First-principles data

Calculations on La1 Ru1 Si2 (P2₁/m, monoclinic) with DFT (r2SCAN) yield a unit cell volume (Z = 2) of 153.1 Å³.
With DFT (r2SCAN), we obtain for Al1 I1 O6 Ra1 (P312, trigonal) a unit cell volume (9 atoms) of 134.4 Å³.
With DFT (r2SCAN), we obtain for B1 Er1 O5 Si1 (P2₁/c, monoclinic) a cell volume of 329.6 Å³ and a number of atoms in the cell of 32.
Calculations on Ag3 In2 Y1 (C2/m, monoclinic) with DFT (r2SCAN) yield a unit cell volume of 512.9 Å³ and a number of atoms in the cell of 24.
With r2SCAN+rVV10, we obtain for Cs3 Np1 Sb2 Te6 (C2/m, monoclinic) a unit cell volume of 952.6 Å³ and a number of formula units Z of 2.
With DFT-PBEsol, we obtain for Ta2Nb2ZrMoN6 (P-6) a cell volume of 136.2 Å³ and a number of formula units Z of 1.
With DFT-PBEsol, we obtain for Hf1 Sn1 (P2₁3, cubic) a cell volume of 175.3 Å³, a number of atoms in the cell of 8 and a volume per atom of 21.91 Å³.
With DFT-PBEsol, we obtain for Bi2 Fe1 O6 Sc1 (C2/m, monoclinic) a unit-cell volume of 253.5 Å³ and a number of atoms in the cell of 20.
Calculations on Tb4Rh7Sb6 (Im-3m) with DFT (r2SCAN) yield a volume of the unit cell of 670.5 Å³, a number of atoms in the cell of 34 and a volume per atom of 19.72 Å³.
With r2SCAN+rVV10, we obtain for Ca1 Pd1 Sn1 (Pnma, orthorhombic) a volume of the conventional unit cell of 268.0 Å³ and a number of atoms in the cell of 12.
Calculations on Cl1 O3 Te1 Y3 (P4/nmm, tetragonal) with r2SCAN+rVV10 yield a unit-cell volume (16 atoms) of 289.3 Å³.
Calculations on D024 ZrPd₃ with EAM (force field) yield a cell volume V (Z = 4) of 274.3 Å³.
Calculations on Fe1 Ni2 Pt1 (Pmm2, orthorhombic) with DFT-PBE yield a unit-cell volume (8 atoms) of 100.2 Å³ and a volume per atom of 12.52 Å³.
With DFT-PBEsol, we obtain for Al1 Mg1 Re2 (P4mm, tetragonal) a unit-cell volume (Z = 1) of 60.56 Å³.
Calculations on Br7 Ce2 Na2 (Imm2, orthorhombic) with r2SCAN+U yield a conventional cell volume (22 atoms) of 647.9 Å³.
Calculations on Ag2 Cd1 Se3 Sn1 Te1 (Cm, monoclinic) with r2SCAN+rVV10 yield a volume of the conventional unit cell (16 atoms) of 461.6 Å³.